Simulation summary

## Hg$_2$Rb$_2$SnTe$_4$ (C2/m)
r2SCAN+rVV10 results
volume of the unit cell: 639.0 Å³
number of formula units Z: 2

## BaPt2As (I-42d)
PET-OMat-S (machine-learned potential) results
volume of the unit cell: 457.4 Å³
number of atoms in the cell: 16

## Mg$_5$STe$_4$ (I-4m2)
r2SCAN+rVV10 results
volume of the unit cell: 617.2 Å³
number of formula units Z: 2

## CdZn5S5Se (P3m1)
PET-OMAD-S (machine-learned potential) results
volume of the unit cell: 247.2 Å³
number of formula units Z: 1

## Si$_2$Ti$_2$Zr (P4/mbm)
PBEsol results
volume of the unit cell (10 atoms): 159.1 Å³

## GeHfO$_4$ (P2/c)
PET-MAD-S 1.6 (machine-learned potential) results
volume of the unit cell: 145.0 Å³
number of atoms in the cell: 12

## CoLaNi$_4$ (Cmmm)
MACE-MPA-0 (machine-learned potential) results
volume of the unit cell (Z = 2): 173.2 Å³

## B2 LaMg
r2SCAN results
volume of the unit cell (2 atoms): 62.91 Å³
volume per atom: 31.46 Å³

## MoO$_{12}$P$_2$Zr$_2$ (Pbcn)
r2SCAN results
volume of the unit cell: 1074 Å³
number of atoms in the cell: 68

## CsMo$_3$Te$_3$ (P6$_3$/m)
r2SCAN results
volume of the unit cell (Z = 2): 426.4 Å³

## Co$_2$CsP$_2$ (I4/mmm)
r2SCAN+rVV10 results
volume of the unit cell: 192.9 Å³
number of atoms in the cell: 10

## ErPdGa2 (Cmcm)
r2SCAN results
volume of the unit cell (Z = 4): 286.7 Å³